Ta5NbMo6 (Immm), -4.5% isotropic strain within the (100) plane / r²SCAN / maximum first-shell Mo–neighbour separation r_max: 2.846 angstrom / ε_zz (z normal to the (100) plane): 4.941 %